Calculated properties

At the r2SCAN level, Y3Cu6Ga5 (Immm) shows a heat of formation of -0.47 eV per atom.
At the r2SCAN level, Al7BN8 (Cm) shows an upper limit of the energy barrier to polarisation reversal of 310 meV atom⁻¹, an upper limit of the intrinsic coercive field of 156 MV/cm and an energy of the nonpolar reference structure relative to the polar phase of 310 meV atom⁻¹.
At the HSE06+SOC level, holes in BaSn(BO3)2 (R-3) (remark: The holes are so heavy that they may hop rather than move in bands, which the calculation assumes) shows a S (600 K, doping 1e+18 cm⁻³) of 842 uV/K, a S (600 K, doping 1e+19 cm⁻³) of 644 uV/K, a S (600 K, doping 1e+20 cm⁻³) of 445 uV/K and a S (600 K, doping 1e+21 cm⁻³) of 245 uV/K.
At the r2SCAN+rVV10 level, orthorhombic Rb2AuSbS4 (Pbcm) shows an average partial charge on rubidium by Bader partitioning of 0.84 e, an average partial charge on gold by Bader partitioning of 0.06 e, an average partial charge on antimony by Bader partitioning of 1.62 e and an average partial charge on sulfur by Bader partitioning of -0.84 e.
At the r2SCAN level, the (1 0 -1) facet of monoclinic MnFeSi2 (P21) shows an E_vac − E_F of 4.98 eV.
According to DD-RSH-CAM, Nb(Mo) in tetragonal Y2Mo3O12 (P-421m) (site 4e at 0.21 0.71 0.64) has a (0/−1) acceptor level above the valence band of 2.82 eV and a (0/−1) acceptor level below the conduction band of 4.23 eV.
At the r2SCAN+rVV10 with HSE06 band edges level, Si(Ga) in rhombohedral MgGa2Se2S2 (R-3m) (in the growth that favours it most) (remark: further charges may be stable) shows a defect formation energy E^f for a mid-gap Fermi level of 0.53 eV.
According to r2SCAN+rVV10, rhombohedral NaGaSn2Cl6 (R3) has a theoretical E_g of 3.42 eV.